Calculated properties

DFT-r2SCAN gives the (103) tetragonal AgCuCdSiSe4 surface [I-4] a surface energy of 0.38 J/m².
r2SCAN + SOC predicts that tetragonal Cu2InGaTe4 [I-4] has a valence split off energy of 0.54 eV, a valence spin splitting of 0.00 meV, a valence spin splitting coefficient α of 0.07 eV Å, a conduction spin splitting of 0.00 meV and a conduction spin splitting coefficient α of 0.11 eV Å.
r2SCAN+rVV10 predicts that orthorhombic KGe2N3 [Cmc2_1] has a volume of 13.0 Å³ per atom.
r2SCAN+SOC gives cubic V2WRu [Fm-3m] (at 3 GPa) a density of states within about 0.2 eV of the Fermi level of 0.425 states/eV per atom and a mean Fermi velocity of 2.804 10⁵ m/s.
DFT-HSE06 predicts that a vacant Sb site in wurtzite AlSb [P6_3mc] (remark: further charges may be stable) has a transition level above valence band (+1/-1) of 0.72 eV, a transition level below conduction band (+1/-1) of 0.92 eV, a transition level above valence band (-1/-3) of 1.04 eV and a transition level below conduction band (-1/-3) of 0.60 eV.
r2SCAN with HSE06 band edges predicts that a C-for-N substitution in rhombohedral Ca3N2 [R-3c] has a transition level above valence band (+3/+2) of 0.76 eV, a transition level below conduction band (+3/+2) of 0.95 eV, a transition level above valence band (0/-1) of 1.48 eV and a transition level below conduction band (0/-1) of 0.24 eV.
DFT-r2SCAN predicts that rhombohedral Ag3TiF7 [R3m] has a bulk over shear modulus of 3.72, a longitudinal sound speed of 4.07 km/s, a transverse sound speed of 1.81 km/s, a mean sound speed of 2.04 km/s, a Debye temperature of 257 K and a minimum lattice thermal conductivity of 0.77 W/(m K).
DFT-r2SCAN gives orthorhombic BaAg3Al5 [Cmcm] a states at the Fermi level per eV per atom of its element (Ba 5d) of 0.49, a states at the Fermi level per eV per atom of its element (Ag 4d) of 0.054 and a states at the Fermi level per eV per atom of its element (Al 3p) of 0.32.